Calculated properties

We ran HSE06 on NiSi64(100) in P-43m (outermost layer 8 Si, subsurface NiSi8, from the bulk band edges) and found that its valence band maximum below the vacuum level is 5.00 eV.
When the (100) surface of CuGaO2 in Pna21 (ending in O over Ga, O and Cu, from the bulk band edges) is calculated with HSE06, the valence band maximum below the vacuum level is 6.16 eV.
We ran HSE06@PBE on ordered GaP0.6As0.4(100) in C2 (13.1 Å thick film) and found that its valence band maximum below the vacuum level is 5.15 eV.
We ran r2SCAN on AlHf3N5(2-1-12) in P-31m and found that its valence band maximum below the vacuum level is 3.73 eV.
We ran HSE06 on the (001) surface of MgZnZrO4 in Imma (ending in Zn over 2 O, from the bulk band edges) and found that its valence band maximum below the vacuum level is 7.00 eV.
We ran HSE06 on CsH3Mg(01-12) in R-3m (outermost layer a half layer of H, subsurface Cs, from the bulk band edges) and found that its valence band maximum below the vacuum level is 4.69 eV.
We ran r2SCAN on Al4CO4(010) in Cmc21 and found that its valence band maximum below the vacuum level is 5.47 eV.
When cubic AlAs(110) is calculated with r2SCAN, the valence band maximum below the vacuum level is 5.62 eV. In the lab, AlAs (F-43m) shows a surface ionisation energy of 6 eV.
When ordered AgCl0.5Br0.5(100) in Fmm2 (11.2 Å thick film) is calculated with PBEsol, the valence band maximum below the vacuum level is 6.09 eV.
When the (001) surface of chondrodite (F2Mg5O8Si2) (outermost layer O, subsurface MgO, from the bulk band edges) is calculated with HSE06, the valence band maximum below the vacuum level is 8.90 eV.
We ran HSE06 on CrFInO4(001) in C2/m (outermost layer O, subsurface Cr, from the bulk band edges) and found that its valence band maximum below the vacuum level is 9.76 eV.
When Al2BaS4(100) in I422 (15.3 Å thick film) is calculated with BEEF-vdW, the valence band maximum below the vacuum level is 6.47 eV.
When LuO9Ta3(10-2) in P21/m is calculated with r2SCAN, the valence band maximum below the vacuum level is 7.21 eV.
We ran r2SCAN on Cl3Nd3O6U(10-10) in P63/m (outermost layer Cl, subsurface Nd, from the bulk band edges) (remark: 4f levels left out) and found that its valence band maximum below the vacuum level is 6.09 eV.
When the (110) surface of Li2BrI in I-42d (8.6 Å film) is calculated with r2SCAN, the valence band maximum below the vacuum level is 6.98 eV.
When AgBaLaSSe2(001) in Cmcm (outermost layer a half layer of BaAgS, subsurface Se, from the bulk band edges) is calculated with r2SCAN+rVV10, the valence band maximum below the vacuum level is 4.77 eV.
We ran r2SCAN on BCuSSe(010) in Cc (14.4 Å thick film) and found that its valence band maximum below the vacuum level is 5.27 eV.
When Er3LaS6(30-1) in P21/m (outermost layer 2 S, subsurface S, from the bulk band edges) is calculated with HSE06 (remark: 4f levels left out), the valence band maximum below the vacuum level is 6.64 eV.
We ran r2SCAN on ordered W0.5Mo0.5O3(010) in Pc and found that its valence band maximum below the vacuum level is 8.29 eV.
We ran r2SCAN+rVV10 on GaSe2Tl(110) in I4/mcm and found that its valence band maximum below the vacuum level is 4.68 eV.
We ran SCAN+rVV10 on AsO6SbSr(11-20) in P312 (10.2 Å thick film) and found that its valence band maximum below the vacuum level is 7.48 eV.
When chalcopyrite CdGeP2(001) in I-42d (outermost layer a half layer of P, subsurface CdGe, from the bulk band edges) is calculated with r2SCAN, the valence band maximum below the vacuum level is 5.48 eV.
When Ba2H10Mg3(10-1) in C2/m is calculated with r2SCAN, the valence band maximum below the vacuum level is 5.32 eV.
When ordered Mg0.5Zn0.5S(110) in Pna21 (outermost layer MgS, subsurface MgS, from the bulk band edges) is calculated with HSE06, the valence band maximum below the vacuum level is 6.67 eV.